| crystal | space group | system | theory | adsorption energy of CO by HSE06+D4 [eV] |
|---|---|---|---|---|
| MgIn2Te4 (110) | I-4, #82 | - | the study of adsorption in HSE06+D4 (starting from r²SCAN+rVV10's structures) | -0.55 |
| Bi2Sb2Te3Se3 (11-20) | R3m, #160 | - | the study of adsorption in HSE06+D4 (starting from r²SCAN+rVV10's structures) | -0.16 |
| Sr2IrSi | R3m | (0001) surface | the study of adsorption in HSE06+D4 (starting from r²SCAN's structures) | -0.84 |
| V2S3 (10-1) | P2_1/m, #11 | - | the study of adsorption in HSE06+D4 (starting from r²SCAN's structures) | -0.84 |
| Rh (111) | - | slab: large | the study of adsorption in HSE06+D4 (starting from r²SCAN's structures) | -2.33 |